First-principles data

compound, space group, functional, remark, bulk modulus [GPa]
scandium oxide (Sc6O), "Pnma, #62", DFT (r2SCAN), -, 71
calcium rhodium oxide (CaRh2O4), "Pnma, #62", DFT (r2SCAN), -, 203
scandium indium yttrium nitride (ScIn2YN4), "R3m, #160", DFT-PBEsol, -, 183
Zr-Pd-Al compound Zr6PdAl2, "P-62m, #189", DFT (r2SCAN), -, 110
Zr-Co-Al compound ZrCoAl5, "P4/mmm, #123", DFT (r2SCAN), -, 121
silver platinum iridium oxide (AgPtIrO6), "P-31c, #163", DFT (r2SCAN), -, 103
scandium zinc nitride (Sc3ZnN), "Pm-3m, #221", DFT (r2SCAN), -, 114
Ti5Sn3, P63/mcm, DFT (r2SCAN), -, 114
gold tin antimonide (Au2SnSb), "Pmn21, #31", DFT (r2SCAN), -, 82
cesium zinc bismuth phosphide (Cs2Zn2BiP), "P-6m2, #187", SevenNet-0 (machine-learned potential), -, 21
Ni3In2Sn, P6/mmm, DFT (r2SCAN), -, 122
calcium rhodium germanide (Ca2Rh12Ge7), "P-6, #174", DFT (r2SCAN), -, 176
manganese iron indium oxide (MnFeIn2O6), "Pnma, #62", r2SCAN+U, -, 185
ordered Sc0.5In0.5N, "Pmn21, #31", PET-OMAD-S (machine-learned potential), -, 136
ordered Sc2Mg0.5Zn2.5, "P4/mmm, #123", DFT (r2SCAN), -, 76
Sc2O2S, "P-3m1, #164", DFT-PBEsol, -, 149
Cu2ZnSiS2Te2, "Fmm2, #42", DFT (LDA), -, 75
C2H4N8O6, "P-1, #2", r2SCAN+rVV10, -, 16
Co-Au-Sn compound CoAuSn4, "P4/mmm, #123", DFT (r2SCAN), -, 80
SrPtAs2O8, "C2/m, #12", DFT-PBEsol, -, 64
AsP3, "Pm, #6", r2SCAN+rVV10, -, 34
Ta-Ti-W-Co compound Ta5TiWCo5, "Cm, #8", MACE-MPA-0 (machine-learned potential), not the ground state; doubtful: it relaxed to a cell whose proportions differ from the given one's by over 8%, 217
W-Fe-Co compound W3FeCo4, "I4/mmm, #139", MACE-MPA-0 (machine-learned potential), -, 241
Mg-Ru-Zn compound Mg12RuZn6, "R-3, #148", DFT (r2SCAN), -, 53